{"compound": "tetragonal Ta6MnFe", "space_group": "I4/mmm, No. 139", "method": "r²SCAN", "Weiss temperature θ_W [K]": 382}
{"compound": "orthorhombic MgLuNO", "space_group": "Pmc2_1, No. 26", "system": "on the lattice of MgLaNO", "method": "MACE-MPA-0 (machine-learned potential)", "remark": "without LO-TO splitting", "ω_max(Γ) [cm⁻¹]": 487}
{"compound": "rhombohedral NaBi2MnO6", "space_group": "R3, No. 146", "method": "r2SCAN+U shifted to the HSE06 gap", "calculated onset–gap separation (E_onset − E_gap) [eV]": 0.17, "direct absorption onset at α = 10 μm⁻¹ [eV]": 1.52, "absorption coefficient at 589 nm from direct transitions [per μm]": 0.12, "theoretical maximum power conversion efficiency of a 0.5 μm thick solar cell from direct absorption [%]": 21.0}
{"compound": "AgCuIn2S4", "space_group": "I-42m", "system": "Cu vacancy", "method": "r2SCAN with HSE06 band edges", "acceptor ionization energy (0/1-) [eV]": 0.08, "transition level ε(0/1-) measured down from the CBM [eV]": 1.00}
{"compound": "monoclinic Tl2Dy2ZrSe6", "space_group": "C2/m, No. 12", "method": "r2SCAN+rVV10", "energy offset between the first and second valence bands [eV]": 0.54}
{"compound": "ZnTaVO6", "space_group": "Cm", "method": "PBEsol", "calculated E_g [eV]": 2.19}
{"compound": "tetragonal AgCuCdSnSe4", "space_group": "I-4, No. 82", "system": "In dopant on a Cd site (InCd), in the growth that favours it most", "method": "r2SCAN+rVV10 with HSE06 band edges", "energy of defect formation with the Fermi level at the gap centre [eV]": 0.08}
{"compound": "tetragonal Sr2PdPt3Sb4", "space_group": "P-4m2, No. 115", "method": "r²SCAN", "unscreened plasma energy of the conduction electrons [eV]": 4.06, "minimum unscreened plasma energy over polarizations [eV]": 3.01, "lowest plasmon energy ħω_pl [eV]": 13.65, "localized surface plasmon resonance quality factor −ε_1/ε_2 at 633 nm": 0.48, "α_s (opaque sample) [%]": 42, "luminous transmittance of a 10 nm thick film [%]": 46}
{"compound": "ErMn2Si2", "space_group": "I4/mmm", "method": "r²SCAN", "average volume per atom [Å^3/atom]": 15.5}
{"compound": "cubic MoCr4Zn", "space_group": "F-43m, No. 216", "method": "PBEsol", "bulk elastic modulus [GPa]": 239}
{"compound": "trigonal SrLaPt2P2", "space_group": "P-3m1, No. 164", "method": "PET-OMAD-S (machine-learned potential)", "lowest ω_opt(Γ) (< 0 if imaginary) [cm⁻¹]": 66.80}
{"compound": "tetragonal Ba2Mn3As2O2", "space_group": "I4/mmm, No. 139", "method": "r²SCAN", "average on-site IFC (Ba) [N/m]": 94, "average on-site IFC (Mn) [N/m]": 110, "average on-site IFC (As) [N/m]": 115, "average on-site IFC (O) [N/m]": 87}
{"compound": "monoclinic CsTlAgBr3", "space_group": "P2_1/m, No. 11", "method": "r2SCAN+rVV10", "Bader volume averaged over Cs sites [Å³]": 38.4, "Bader volume averaged over Tl sites [Å³]": 31.7, "Bader volume averaged over Ag sites [Å³]": 22.1, "Bader volume averaged over Br sites [Å³]": 38.5}
{"compound": "tetragonal ZnIn2SnAs4", "space_group": "I-42m, No. 121", "system": "p-type transport", "method": "r2SCAN with spin–orbit coupling", "remark": "The undoped crystal's own electrons and holes change the coefficient by 10 μV/K or more up to 10¹⁸ per cm³ at 300 K, up to 10¹⁹ at 600 K and up to 10¹⁹ at 900 K, and the second set's often at heavier doping and lower temperature too. Those values, of which some even have their sign reversed, hang on the gap, and on giving electrons and holes the same relaxation time. r2SCAN usually makes a gap too narrow. HSE06 gives these bands a gap of 0.49 eV", "maximum S²σ/τ at 300 K for abs(S) ≥ 100 μV/K [×10¹⁰ W/(m K² s)]": 6.0, "maximum S²σ/τ at 600 K for abs(S) ≥ 100 μV/K [×10¹⁰ W/(m K² s)]": 28}
{"compound": "KYP2O6", "space_group": "C2/c", "method": "r²SCAN", "energy above the convex hull [meV atom⁻¹]": 103, "cohesive energy per atom [eV atom⁻¹]": 5.64, "ρ_calc [g/cm^3]": 2.78}
{"compound": "orthorhombic Mg3WN4", "space_group": "Pmn2_1, No. 31", "method": "GW (G0W0@r2SCAN)", "calculated E_g [eV]": 5.24}
{"compound": "rhombohedral Ba7Sn(BO3)6", "space_group": "R-3, No. 148", "method": "HSE06", "calculated smallest direct gap [eV]": 5.50, "bandgap calculated with spin–orbit coupling (SOC) [eV]": 5.43, "calculated smallest direct gap including spin–orbit coupling (SOC) [eV]": 5.50}
{"compound": "tetragonal Hf3TiRh2", "space_group": "P4/mmm, No. 123", "method": "r²SCAN", "Fermi-level DOS projected onto Hf 5d orbitals (per eV per Hf atom)": 0.58, "Fermi-level DOS projected onto Ti 3d orbitals (per eV per Ti atom)": 0.52, "Fermi-level DOS projected onto Rh 4d orbitals (per eV per Rh atom)": 0.36}
{"compound": "orthorhombic Sr2Si2S3O3", "space_group": "Fmmm, No. 69", "method": "PBEsol", "average volume per atom [Å^3/atom]": 14.6}
{"compound": "FeGeAsO", "space_group": "Pmc21", "method": "r²SCAN", "E_f [eV atom⁻¹]": -0.36}
{"compound": "orthorhombic K2CdPb", "space_group": "Cmcm, No. 63", "method": "r²SCAN", "RMS atomic displacement (Pb, a axis, 298 K) [Å]": 0.184, "square root of the b-axis mean-square displacement of Pb at 298 K [Å]": 0.143, "r.m.s. amplitude of thermal vibration of Pb along the c-axis at T = 298 K [Å]": 0.158}
{"compound": "hexagonal Zr5ZnBi3", "space_group": "P6_3/mcm, No. 193", "method": "r²SCAN", "Fermi-level DOS projected onto Zr 4d orbitals (per eV per Zr atom)": 0.65, "Fermi-level DOS projected onto Zn 3d orbitals (per eV per Zn atom)": 0.015, "Fermi-level DOS projected onto Bi 6s orbitals (per eV per Bi atom)": 0.016, "Fermi-level DOS projected onto Bi 6p orbitals (per eV per Bi atom)": 0.070}
{"compound": "cubic NbRuMo2", "space_group": "F-43m, No. 216", "method": "HSE06", "E_f [eV atom⁻¹]": -0.07}
{"compound": "rhombohedral K2P", "space_group": "R-3m, No. 166", "method": "r2SCAN+rVV10", "hole effective mass m_h* in the (001) plane [mₑ]": 3.4, "hole effective mass along the c axis [mₑ]": 2.0}
{"compound": "tetragonal SrLaCrO4(110) surface", "space_group": "I4mm, No. 107", "system": "top layer half a layer of O, then SrLaCrO2, from the bulk band edges", "method": "r2SCAN+U", "conduction band minimum below the vacuum level [eV]": 2.32}
{"compound": "orthorhombic LiSrSb", "space_group": "Pnma, No. 62", "method": "r2SCAN+rVV10", "RMS atomic displacement (Sb, a axis, 298 K) [Å]": 0.098, "square root of the b-axis mean-square displacement of Sb at 298 K [Å]": 0.089, "r.m.s. amplitude of thermal vibration of Sb along the c-axis at T = 298 K [Å]": 0.099}
{"compound": "trigonal In6N5As", "space_group": "P31m, No. 157", "system": "neutral As interstitial (As_i), 36-atom cell, from the pure elements", "method": "MS-B86bl", "remark": "doubtful: it includes the strain energy of another functional's geometry", "formation energy E_f [eV]": 3.62}
{"compound": "orthorhombic InAl4Sb5", "space_group": "Imm2, No. 44", "system": "neutral Al vacancy (VAl), Al-rich", "method": "r2SCAN+rVV10", "formation energy E_f [eV]": 2.86}
{"compound": "tetragonal PtCuGa4(101) surface", "space_group": "P4/mmm, No. 123", "system": "13.5 Å film", "method": "BEEF-vdW", "remark": "doubtful: it includes the strain energy of another functional's geometry", "surface energy γ [J/m²]": 0.86}
{"compound": "monoclinic Nb2PtSe2S4", "space_group": "C2/m, No. 12", "method": "r2SCAN+rVV10", "bulk elastic modulus [GPa]": 48}
{"compound": "monoclinic Ca3CoC4", "space_group": "C2/m, No. 12", "method": "PET-OMat-S (machine-learned potential)", "remark": "doubtful: it relaxed to a cell whose proportions differ from the given one's by over 8%", "lowest ω_opt(Γ) (< 0 if imaginary) [cm⁻¹]": 99.92}
{"compound": "monoclinic Na2Sc2TiS6", "space_group": "C2/m, No. 12", "method": "r²SCAN", "nearest-neighbour Ti–S distance [Å]": 2.45, "nearest-neighbour Sc–S distance [Å]": 2.57, "nearest-neighbour Na–S distance [Å]": 2.84}